At the DFT (r2SCAN) level, a Ca contact on ZnO (0001) shows a specific interfacial energy of -7.99 J m-2.

At the vdW-DF2 level, Nb2MoTe6 [C2/m] (remark: doubtful) shows a density of states within about 0.2 eV of the Fermi energy of 0.390 states/eV per atom.

At the r2SCAN+rVV10 level, Li2Tl2GeTe4 [Fmm2] shows an electron m* (∥ b) of 0.31 m0, an electron mass parallel to the c-axis of 0.40 m0 and a me* along a of 0.49 m0.

At the DFT (r2SCAN) level, Ni3Cu [Pmm2] shows a calculated E_gap of 0.00 eV.

According to r2SCAN+rVV10, KSmS2 [R-3m] has an average on-site force constant of K of 41 N/m, an average on-site force constant of Sm of 134 N/m and an average on-site force constant of S of 93 N/m.

According to DFT (r2SCAN), the 119Sn Mössbauer spectrum of Ag3SnI2F6 [C2/m] has a Sn isomer shift relative to CaSnO3 or SnO2 of -0.20 mm/s, a quadrupole splitting ΔEQ of Sn of -0.28 mm/s, an electric field gradient Vzz at Sn of 3.40 ×10²¹ V/m² and an EFG asymmetry parameter η at the Sn site of 0.12.

At the r2SCAN with spin–orbit coupling level, RaFeTeO6 [P312] shows a spin part of the magnetisation of 0.33 T.

At the r2SCAN+rVV10 level, an AgLaOS (001)/Ca2Si (001) stack shows a work per unit area to separate the interface into two free surfaces of 2.01 J m-2, a minimum interfacial distance of 2.38 Å and an interface dipole potential of 2.25 eV.

At the HSE06 with spin–orbit coupling level, electrons in AgMg2InTe4 [I-42m] shows a maximum S²σ/τ at 300 K for abs(S) ≥ 100 μV/K of 1.6 ×10¹⁰ W/(m K² s) and a maximum S²σ/τ at 600 K for abs(S) ≥ 100 μV/K of 11 ×10¹⁰ W/(m K² s).

At the DFT (r2SCAN) level, CoGa2 [I4/mmm] shows an Im ε_inter at ħω = 3 eV of 14 and an Im ε_inter at ħω = 5 eV of 12.

At the r2SCAN with HSE06 band edges level, Co on Ti's site in Ag2Ti4O9 [C2/m] (site 4i at 0.3 0 0.61) shows a (+1/0) charge transition level above the VBM of 0.47 eV, a (+1/0) charge transition level below the CBM of 2.71 eV, a (0/-1) charge transition level above the VBM of 0.88 eV, a (0/-1) charge transition level below the CBM of 2.30 eV, a (-1/-2) charge transition level above the VBM of 1.47 eV and a (-1/-2) charge transition level below the CBM of 1.70 eV.

At the DFT (r2SCAN) level, dihafnium silicide (Hf2Si) [P-62m] shows an absorption cross section per particle volume (C_abs/V) for a small sphere immersed in water, 400 to 700 nm of 16 μm²/μm³ and an absorption cross section per particle volume (C_abs/V) for a small sphere immersed in water, 700 to 1350 nm of 3.5 μm²/μm³.

According to DFT (r2SCAN), SrPt4Sn [F-43m] has an electric field gradient Vzz at Sr of 0.00 ×10²¹ V/m² and an electric field gradient Vzz at Sn of 0.00 ×10²¹ V/m².

According to DFT (r2SCAN), fergusonite thulium orthoniobate (absolute temperature 300 K) has a frequency at 50% cumulative lattice thermal conductivity for 100 nm grains of 85 1/cm and a frequency at 90% cumulative lattice thermal conductivity for 100 nm grains of 366 1/cm.

At the hybrid DFT (HSE06) level, ordered Mg0.375Hg0.375Zn0.25O [P4mm] shows a density of states within about 0.4 eV of the Fermi energy of 0.040 states/eV per atom.

At the r2SCAN+rVV10 level, CaAuBi [R3m] shows a Ca 3d projected DOS at the Fermi level (states/eV per Ca atom) of 0.18, an Au 5d projected DOS at the Fermi level (states/eV per Au atom) of 0.041, a Bi 6s projected DOS at the Fermi level (states/eV per Bi atom) of 0.006 and a Bi 6p projected DOS at the Fermi level (states/eV per Bi atom) of 0.24.

At the r2SCAN+rVV10 level, AgTiIO6 [P312] shows a formation energy per atom of -1.29 eV per atom.

According to r2SCAN+rVV10, K3PmY2Te6 [C2/m] has an effective hole mass parallel to b of 0.39 m0, a hole mass along the a-axis of 0.39 m0 and a mh* (⊥ ab plane) of 2.2 m0.

According to DFT (r2SCAN), Y3PtAgAuIn3 [P-6] has a hyperbolic window width of 0.15 eV and an absorptive part ε2 of the interband dielectric function averaged from 800 to 2500 nm of 28.

According to HSE06 with spin–orbit coupling, ordered CdSnSb1.5P0.5 [C2] has a ni(300 K) of 5.6e+15 per cm³, a ni(600 K) of 2.5e+17 per cm³ and a ni(900 K) of 1.3e+18 per cm³.

According to DFT (r2SCAN), CaMg3Pt [P2_1/m] has an Im ε_inter at ħω = 3 eV of 5.5 and an Im ε_inter at ħω = 5 eV of 2.8.

At the DFT (r2SCAN) level, V6CrAl [Amm2] shows a density ρ of 6.04 g/cc.

According to r2SCAN+rVV10, the 119Sn Mössbauer spectrum of Ba3SnBr2 [Immm] has a Sn isomer shift relative to CaSnO3 or SnO2 of 1.99 mm/s, a quadrupole splitting ΔEQ of Sn of 0.37 mm/s, an electric field gradient Vzz at Sn of -4.17 ×10²¹ V/m² and an EFG asymmetry parameter η at the Sn site of 0.61.

According to DFT (r2SCAN), SnO(SO4) [C2/c] has a single-crystal elastic constant C11 of 96.5 GPa, a single-crystal elastic constant C12 of 52.7 GPa, a single-crystal elastic constant C13 of 46.0 GPa, a single-crystal elastic constant C22 of 88.9 GPa, a single-crystal elastic constant C23 of 34.6 GPa and a single-crystal elastic constant C33 of 177 GPa.

At the r2SCAN+rVV10 level, a LaCu2 (10-11)/TiAl3 (001) stack shows a work per unit area to separate the interface into two free surfaces of 2.62 J m-2, a minimum interfacial distance of 2.46 Å and a contact potential of -1.12 eV.

At the PET-OMAD-S (machine-learned potential) level, SrZn2SiAs [I4mm] shows a formation energy per atom of -0.40 eV per atom.

According to r2SCAN+rVV10, K2MnP2S6 [P2_1/c] has a K 3p electron count per atom (filled states) of 6.0, a centre of gravity of the occupied K 3p states with respect to the top of the valence band of -13.43 eV, a Mn 3d electron count per atom (filled states) of 5.3, a centre of gravity of the occupied Mn 3d states with respect to the top of the valence band of -2.60 eV, a P 3p electron count per atom (filled states) of 2.9 and a S 3p electron count per atom (filled states) of 4.7.

According to DFT (r2SCAN), α-sodium aluminium hydride has a shear modulus of 15 GPa and a Young's modulus E of 36 GPa.

According to r2SCAN+rVV10, Bi2SbAs3 [Pmmn] has a reflectivity (450 nm) of 90 %, a reflectivity (550 nm) of 90 %, a reflectivity (633 nm) of 89 % and a reflectivity (650 nm) of 89 %.

According to r2SCAN+rVV10, La2ZnS4 [Pnma] (at 600 K) has a phonon thermal conductivity of 1.1 W/m-K, an isotopically pure lattice thermal conductivity of 1.1 W/m-K, a lattice thermal conductivity at a crystallite size of 100 nm of 0.91 W/m-K, a lattice component of thermal diffusivity of 0.76 mm²/s, an isochoric heat capacity per unit volume of 1.49 MJ/(m³ K) and a heat-capacity-weighted anharmonic phonon linewidth as a percentage of frequency of 5.1.

According to MACE-MPA-0 (machine-learned potential), Co4Pd [Immm] has a volume per atom of 12.0 Å^3/atom.

At the r2SCAN with HSE06 band edges level, a Cl-for-O substitution in Li4WO5 [P-1] (2i site at (0.28, 0.01, 0.25)) (remark: further charges may be stable) shows a (+1/0) charge transition level above the VBM of 3.91 eV and a (+1/0) charge transition level below the CBM of 1.15 eV.